Computed values

SrGaAlSe4 (space group P4/nbm), neutral Al vacancy (V_Al), at the Al-rich extreme
functional: r²SCAN+rVV10
unrelaxed formation energy: 5.46 eV
change of net moment: 1 μB

BiInS (space group C2/m), neutral S vacancy, S-rich
functional: r²SCAN+rVV10
unrelaxed formation energy: 2.99 eV
change of net moment: 0.0 μB

antiperovskite Gd3AlC, neutral C vacancy (V_C), at the C-rich extreme
functional: r2SCAN
unrelaxed formation energy: 1.10 eV
change of net moment: 0.2 μB

MgZnO2 (space group Pmc2_1), neutral Mg vacancy (V_Mg), at the Mg-rich extreme
functional: r2SCAN
unrelaxed formation energy: 9.53 eV
change of net moment: 2 μB

Na2Zn2O3 (space group P4_32_12), neutral Zn vacancy (V_Zn), at the Zn-rich extreme
functional: r2SCAN
unrelaxed formation energy: 6.13 eV

Ba3SrIr2O9 (space group C2/c), neutral Ba vacancy (V_Ba), 8f site at (0.01, 0.33, 0.59), Ba-rich conditions
functional: r2SCAN
unrelaxed formation energy: 7.76 eV

TaPt2 (space group Cmcm), neutral Ta vacancy, Ta-rich
functional: r2SCAN
unrelaxed formation energy: 4.64 eV

C4H20MnN4Te2 (space group C2/c), neutral Mn vacancy (V_Mn), at the Mn-rich extreme
functional: r²SCAN+rVV10
unrelaxed formation energy: 4.77 eV
change of net moment: 3 μB

LiBC (space group P6_3/mmc), neutral B vacancy (V_B), at the B-rich extreme
functional: r2SCAN
unrelaxed formation energy: 6.05 eV
change of net moment: 1 μB

LaIr2Zn2 (space group P4/mmm), neutral Ir vacancy (V_Ir), at the Ir-rich extreme
functional: r2SCAN
unrelaxed formation energy: 1.66 eV
change of net moment: 0.0 μB

GaN, neutral N vacancy (V_N), at the N-rich extreme
functional: r2SCAN
unrelaxed formation energy: 4.05 eV

YFe2Si2 (space group I4/mmm), neutral Si vacancy (V_Si), at the Si-rich extreme
functional: r2SCAN
unrelaxed formation energy: 3.16 eV
change of net moment: 0.9 μB